formula  space group  theory  formation energy per atom [eV/atom]
YGaN₂  P3̄m1  MACE-MPA-0 (machine-learned potential)  -0.7